Task: estimate the r²SCAN+rVV10 result for CsPbAs in R3m.
Answer: volume of the conventional unit cell (hexagonal axes, Z = 3) 332.6 Å³